We ran HSE06 on rhombohedral BiAlO3 in R-3, rhombohedral and found that its calculated monolayer bandgap E_g is 4.50 eV. When Bi2O2(TeO3) in Aem2 is calculated with HSE06, the calculated monolayer bandgap E_g is 3.98 eV. We ran r2SCAN+rVV10 on monoclinic CuPtS4 in C2/c, monoclinic and found that its calculated monolayer bandgap E_g is 0.00 eV.